At the r²SCAN level, LiAc2PuS5 [Cmc21] shows a formation energy from the elements of -2.3 eV/atom.
According to r²SCAN, Y2Co3Al [P6_3/mmc, No. 194] has an EFG tensor eigenvalue Vzz for Y of -0.34 ×10²¹ V/m², an yttrium electric field gradient (EFG) asymmetry parameter of 0.00, an EFG tensor eigenvalue Vzz for Co of 1.55 ×10²¹ V/m², a cobalt electric field gradient (EFG) asymmetry parameter of 0.01, an abs(CQ) for Co of 15.8 MHz and a highest zero-field quadrupole resonance frequency of the Co nuclei of 3.38 MHz.
According to r²SCAN, IrPdP [P4/nmm] has a per-atom electron population of the occupied Ir(5d) states of 7.9, an occupied Ir 5d band center relative to the Fermi level of -4.23 eV, a per-atom electron population of the occupied Pd(4d) states of 9.3, an occupied Pd 4d band center relative to the Fermi level of -3.14 eV, a per-atom electron population of the occupied P(3p) states of 3.4 and an occupied P 3p band center relative to the Fermi level of -6.22 eV.
At the r²SCAN+rVV10 level, BaIrAuBi2 [P2_1/m, No. 11] shows a per-atom electron population of the occupied Ba(5p) states of 6.0, an occupied Ba 5p band center relative to the Fermi level of -13.66 eV, a per-atom electron population of the occupied Ir(5d) states of 8.3, an occupied Ir 5d band center relative to the Fermi level of -2.32 eV, a per-atom electron population of the occupied Au(5d) states of 9.8 and an occupied Au 5d band center relative to the Fermi level of -4.42 eV.
According to r²SCAN, a-ZrO2 covered by largely disordered AuTi, interfacial oxygen 2 nm⁻² (remark: a learned potential made the glass) has a vacuum WF of the gate electrode with the dielectric removed of 4.138 eV and a work of separation W_sep without relaxation of 4.318 J/m².
According to r²SCAN+rVV10, C10H9BrO5 [P-1, No. 2] has a formation energy from the elements of -0.3 eV/atom.
At the r²SCAN level, PtCuGa [P3m1, No. 156] shows an abs(CQ) for Ga of 39.4 MHz and a highest zero-field quadrupole resonance frequency of the Ga nuclei of 19.7 MHz.
At the GGA-PBEsol level, a bismuth substitutional on copper in chalcopyrite CuBS2 (1 in every 8 substituted) (remark: doubtful: the moment doesn't fit the electron count, so bands are partly filled on this k-mesh) shows a total spin moment ms of the cell of 0.575 μ_B and a maximum site-projected spin moment of 0.072 μ_B.
According to r²SCAN, morinite (NaCa2Al2(PO4)2(OH)F4·2H2O) has an effective electron mass at 3° to the ab-plane normal of 0.54 m_e and an electron effective mass perpendicular to that direction of 0.53 m_e.
According to HSE, VO(OH)2 [C2/c, No. 15] has a calculated smallest direct gap of 3.30 eV.
At the r²SCAN+rVV10 level, Pd2PTe2 [P63/mmc] shows a formation energy from the elements of -0.2 eV/atom.
According to r²SCAN, the (10-2) facet of AgPtO2 [P2/m, No. 10] (remark: may be polar) has a surface energy per unit area of 1.0 J/m².
According to r²SCAN, ZrPdIn2 [P4/mmm, No. 123] has an elastic constant C11 of 160 GPa, an elastic constant C12 of 87.0 GPa, an elastic constant C13 of 98.4 GPa, an elastic constant C33 of 147 GPa, an elastic constant C44 of 75.6 GPa and an elastic constant C66 of 53.4 GPa.
According to r²SCAN, La2RuPt3Ga4 [P-4m2] has a spectral width of the hyperbolic regime of 0.00 eV and an avg. Im ε_inter for λ from 800 to 2500 nm of 36.
According to r²SCAN, La3Au4In4 [Immm, No. 71] has a formation energy from the elements of -0.8 eV/atom.
At the r²SCAN level, Ba3Ga2Al4 [P-6m2, No. 187] shows a Js of 0.004 T and a spin polarization of the density of states at the Fermi level of 19 %.